Simulation summary

compound	symmetry	system	functional	remark	result	observed
hexagonal intermetallic Pd2Au3NiIn3	P-62m	under an applied pressure of 5 GPa	DFT-LDA	-	density of states within about 0.2 eV of the Fermi level 0.384 states/eV per atom	-
tetragonal intermetallic CaTa2Rh3	P4/mmm	-	r2SCAN meta-GGA	-	volume 17.7 Å³/atom	-
hexagonal La2O3	-	interstitial H	HSE06 hybrid DFT	-	metastable transition level above valence band (+1/0) 4.95 eV; metastable transition level below conduction band (+1/0) 0.35 eV; metastable transition level above valence band (0/-1) 1.73 eV; metastable transition level below conduction band (0/-1) 3.58 eV	-
MgCd2STe2	I-4m2	-	DFT (PBEsol)	-	calculated smallest direct gap 1.077 eV	-
BaSrW2O2N4	Pc	(010) surface	r2SCAN meta-GGA	-	surface energy 1.20 J/m2	-
fibrous red P	-	-	r2SCAN+rVV10	-	energy above hull 0.0 meV/atom; cohesive energy 3.55 eV/atom; density 2.32 g/cm³	P (P4 (white), I-43m): cohesive energy 314.64 kJ/mol (atomisation enthalpy); P (phase not stated): density 1.82 g/cm³ (300 K)
monoclinic Cu2NiGeO4	P2/m	-	r2SCAN+U	-	rms displacement along one axis at 0 K (Cu) 0.047 Å; rms displacement along one axis at 0 K (Ni) 0.037 Å; rms displacement along one axis at 0 K (Ge) 0.033 Å; rms displacement along one axis at 0 K (O) 0.050 Å	-
orthorhombic CsTbHgSe3 (cesium terbium mercury selenide)	Cmcm	-	r2SCAN+rVV10	-	electrons per atom (filled shells, Cs 5p) 6.0; band centre from the valence band top (filled shells, Cs 5p) -8.12 eV; electrons per atom (filled shells, Tb 5d) 1.9; electrons per atom (filled shells, Hg 5d) 9.9; band centre from the valence band top (filled shells, Hg 5d) -6.73 eV; electrons per atom (filled shells, Se 4p) 4.9	-
monoclinic SrAg2SiSTe3	Cm	-	r2SCAN meta-GGA	-	lowest optical phonon at the zone centre (negative if imaginary) 12.68 cm⁻¹	-
orthorhombic Y3IrB7 (yttrium iridium boride)	Cmcm	-	r2SCAN meta-GGA	-	permittivity at 633 nm (ε1) 7.8; permittivity at 633 nm (ε2) 14	-
monoclinic ordered Cd0.25Zn0.75Te (010)	Cm	t_film = 10.9 Å	r2SCAN+D4	-	surface ionization energy 5.45 eV	-
tetragonal ordered ZnTe0.5Se0.5	I-42d	N substitutional on Te, at the chemical potential limit most favorable to the defect	r2SCAN+rVV10 with HSE06 band edges	-	formation energy with Fermi level in mid gap 1.66 eV	-
NiSnO3	R-3	neutral O vacancy	r2SCAN+U	-	change of the net moment by a vacancy 0.00 μB	-
orthorhombic intermetallic ScMgPt	Pnma	-	r2SCAN meta-GGA	-	states at Fermi level with spin-orbit coupling 0.50 per eV per atom; cohesive energy with spin-orbit coupling 4.56 eV/atom	-
MgGa2SiAs4	I-42m	O on As's site, in the growth that favours it most	r2SCAN with HSE06 band edges	further charges may be stable	formation energy with Fermi level in mid gap 2.55 eV	-
orthorhombic Zr2TiGeO8	C222	Nb substitutional on Ti, 1 of 4 replaced	HSE06 hybrid DFT	doubtful: it includes the strain energy of another functional's geometry	substitution energy 2.22 eV	-
melt-quenched amorphous Si8C83N9 (mass density 2.609 g cm⁻³)	-	-	r2SCAN+rVV10	a learned potential made the glass	Cahill-Pohl minimum thermal conductivity at 300 K 1.8 W/(m K); Cahill-Pohl minimum thermal conductivity at high temperature 3.5 W/(m K); longitudinal speed of sound 12.1 km/s; transverse speed of sound 7.03 km/s	-
monoclinic CdHCl	P21/c	-	HSE06 hybrid DFT	-	calculated band gap 2.48 eV	-
monoclinic CdRuO4 (cadmium ruthenium oxide)	P2/c	-	r2SCAN meta-GGA	-	volume 12.3 Å³/atom	-
orthorhombic Li2O2 (lithium oxide)	Pnma	valence-band holes	r2SCAN + spin-orbit coupling	-	Seebeck coefficient at 600 K (doping 1e+18 per cm³) 761 μV/K; Seebeck coefficient at 600 K (doping 1e+19 per cm³) 563 μV/K; Seebeck coefficient at 600 K (doping 1e+20 per cm³) 367 μV/K; Seebeck coefficient at 600 K (doping 1e+21 per cm³) 182 μV/K	-
trigonal SrNb2O6 (strontium niobium oxide)	P-31m	(0001)-plane biaxial strain: -2.4%	vdW-DF2	-	mean electron mass 1.38 m_e	-
trigonal Ga6P2As3Sb	P3m1	-	DFT (PBEsol)	-	lowest optical phonon at the zone centre (negative if imaginary) 34.46 cm⁻¹; mean lattice thermal conductivity at 300 K 17.76 W/(m K); lattice thermal conductivity across the c axis at 300 K 21.13 W/(m K); mean lattice thermal conductivity at 300 K with a single isotope of each element 18.11 W/(m K)	-
Zn2GeSiN4	I-4	at 600 K	r2SCAN meta-GGA	-	frequency below which heat is carried in 100 nm grains (50%) 105 cm-1; frequency below which heat is carried in 100 nm grains (90%) 178 cm-1	-
Sr3CaSe4	Cmmm	-	r2SCAN+rVV10	-	mean electron mass 0.41 m_e	-
monoclinic Rb8Fe2O7 (rubidium iron oxide)	P21/c	(110) face, top layer Rb, then Rb, from the bulk band edges	HSE06 hybrid DFT	-	surface ionization energy 2.79 eV	-
Nb3Co8Pt	P3m1	-	r2SCAN meta-GGA	-	states at the Fermi level per eV per atom of its element (Nb 4d) 1.07; states at the Fermi level per eV per atom of its element (Co 3d) 0.88; states at the Fermi level per eV per atom of its element (Pt 5d) 0.34	-
tetragonal Ru2Ge3	-	-	r2SCAN + spin-orbit coupling	The undoped crystal's own electrons and holes change the coefficient by 10 μV/K or more up to 10¹⁸ per cm³ at 600 K and up to 10¹⁹ at 900 K, and the second set's often at heavier doping and lower temperature too. Those values hang on the gap, and on giving electrons and holes the same relaxation time. HSE06 gives these bands a gap of 0.78 eV	undoped Seebeck coefficient with scattering by density of states (300 K) 770 μV/K; undoped Seebeck coefficient with scattering by density of states (600 K) 385 μV/K; undoped Seebeck coefficient with scattering by density of states (900 K) 258 μV/K	-
Sr2PtAuAl4	Amm2	-	r2SCAN meta-GGA	-	unscreened plasma energy of free electrons 4.35 eV; least unscreened plasma energy over polarisations 3.60 eV; lowest plasmon 12.87 eV; plasmonic quality −ε1/ε2 at 633 nm 0.32; sunlight absorbed by an opaque piece 43 %; daylight through a 10 nm film 39 %	-
monoclinic ZrSn3Se8 (zirconium tin selenide)	P2/m	nanosheet, 2-layer	rVV10	-	cleavage energy 0.39 J/m2	-
orthorhombic BaCeCuS3 (barium cerium copper sulfide)	Cmcm	-	r2SCAN+rVV10 shifted to the HSE06 gap	-	refractive index at 589 nm (along a) 2.38; refractive index at 589 nm (along b) 2.28; refractive index at 589 nm (along c) 2.39	-
triclinic ordered AlTe0.75Se0.25At	P1	under an applied pressure of 0.5 GPa	DD-PBE0	-	calculated band gap 2.17 eV	-
orthorhombic GeRuS	Pmn21	-	r2SCAN + spin-orbit coupling	-	valence spin splitting 11 meV; conduction spin splitting 49 meV	-